First-principles data

| Compound | Symmetry | Theory | Result |
|---|---|---|---|
| Y2SeS | R-3m | DFT-r2SCAN | nearest neighbours (Y–S) 2.72 Å; nearest neighbours (Y–Se) 2.94 Å |
| orthorhombic ZnSe$_2$O$_5$ | Pbcn, no. 60 | DFT-r2SCAN | nearest neighbours (Se–O) 1.67 Å; nearest neighbours (Zn–O) 2.08 Å |
| orthorhombic Ag$_2$Au$_2$Zn | Cmc2$_1$, no. 36 | DFT-r2SCAN | nearest neighbours (Au–Zn) 2.60 Å; nearest neighbours (Ag–Zn) 2.68 Å; nearest neighbours (Ag–Au) 2.80 Å |
| tetragonal MnPd$_{14}$Al | P4/mmm, no. 123 | DFT-r2SCAN | nearest neighbours (Pd–Al) 2.71 Å; nearest neighbours (Pd–Pd) 2.72 Å; nearest neighbours (Mn–Pd) 2.73 Å |
| rhombohedral HfZn$_3$Ga$_3$ | R$\bar{3}$m, no. 166 | DFT-r2SCAN | nearest neighbours (Hf–Ga) 2.75 Å; nearest neighbours (Zn–Zn) 2.75 Å |
| Ca2NiIrN2 | P42/mnm | DFT-r2SCAN | nearest neighbours (Ni–N) 1.75 Å; nearest neighbours (Ir–N) 1.87 Å; nearest neighbours (Ca–N) 2.54 Å |
| monoclinic MnSnGeO$_5$ | C2/c, no. 15 | r2SCAN+U | nearest neighbours (Ge–O) 1.75 Å; nearest neighbours (Sn–O) 2.01 Å; nearest neighbours (Mn–O) 2.06 Å |
| rhombohedral Pd$_3$AuSb$_6$Te$_2$ | R$\bar{3}$, no. 148 | DFT-r2SCAN | nearest neighbours (Pd–Sb) 2.71 Å; nearest neighbours (Pd–Te) 2.73 Å; nearest neighbours (Au–Sb) 2.78 Å |
| cubic K$_2$TmPuO$_6$ | Fm$\bar{3}$m, no. 225 | DFT-r2SCAN | nearest neighbours (Pu–O) 2.00 Å; nearest neighbours (Tm–O) 2.20 Å; nearest neighbours (K–O) 2.97 Å |
| Ti2Nb3Mo2 | C2/m | DFT-r2SCAN | nearest neighbours (Ti–Mo) 2.72 Å; nearest neighbours (Nb–Mo) 2.74 Å; nearest neighbours (Nb–Nb) 2.75 Å |
| Hf2Nb2Au | I4/mmm | DFT-r2SCAN | nearest neighbours (Nb–Nb) 2.83 Å; nearest neighbours (Hf–Au) 2.94 Å |
| monoclinic Ba$_2$Ir$_2$InSn$_3$ | Cm, no. 8 | DFT-r2SCAN | nearest neighbours (Ir–Sn) 2.72 Å; nearest neighbours (Ir–In) 2.78 Å; nearest neighbours (Ba–Ir) 3.39 Å |
| TlSr2IO6 | R3 | DFT-r2SCAN | nearest neighbours (I–O) 1.88 Å; nearest neighbours (Sr–O) 2.45 Å; nearest neighbours (Tl–O) 2.53 Å |
| Hf4TiZn | P4/mmm | DFT-r2SCAN | nearest neighbours (Hf–Zn) 2.89 Å; nearest neighbours (Hf–Ti) 3.04 Å |
| NiAs-type RhTe | - | DFT-r2SCAN | nearest neighbours (Rh–Te) 2.72 Å |
| Ca5GeSi2 | I4/mcm | DFT-r2SCAN | nearest neighbours (Si–Si) 2.43 Å; nearest neighbours (Ca–Si) 3.04 Å; nearest neighbours (Ca–Ge) 3.25 Å |
| trigonal Ba$_2$TiVS$_6$ | P$\bar{3}$m1, no. 164 | DFT-r2SCAN | nearest neighbours (V–S) 2.38 Å; nearest neighbours (Ti–S) 2.42 Å; nearest neighbours (Ba–S) 3.39 Å |
| V6FeAl | Amm2 | DFT-r2SCAN | nearest neighbours (V–V) 2.52 Å; nearest neighbours (V–Fe) 2.56 Å; nearest neighbours (V–Al) 2.57 Å |
| ScRhIn2 | Cmcm | DFT-r2SCAN | nearest neighbours (Sc–Rh) 2.68 Å; nearest neighbours (Rh–In) 2.75 Å |
| orthorhombic CH$_2$N$_5$Rb | Pnma, no. 62 | r2SCAN+rVV10 | nearest neighbours (N–H) 1.02 Å; nearest neighbours (N–N) 1.30 Å; nearest neighbours (C–N) 1.34 Å; nearest neighbours (Rb–N) 3.06 Å |
| tetragonal ZrTi$_2$Al$_2$ | P4/mbm, no. 127 | DFT-r2SCAN | nearest neighbours (Al–Al) 2.58 Å; nearest neighbours (Ti–Al) 2.68 Å; nearest neighbours (Zr–Al) 2.98 Å |
| monoclinic CaCrO$_3$ | C2/c, no. 15 | r2SCAN+U | nearest neighbours (Cr–O) 1.88 Å; nearest neighbours (Ca–O) 2.34 Å |
| rhombohedral Zr$_3$TiCo$_8$ | R3m, no. 160 | DFT-r2SCAN | nearest neighbours (Co–Co) 2.42 Å; nearest neighbours (Zr–Co) 2.79 Å; nearest neighbours (Ti–Co) 2.80 Å |
| C26H20CoN10S2 | C2/m | r2SCAN+rVV10 | nearest neighbours (C–H) 1.08 Å; nearest neighbours (C–N) 1.18 Å; nearest neighbours (C–C) 1.36 Å; nearest neighbours (C–S) 1.62 Å; nearest neighbours (Co–N) 2.08 Å |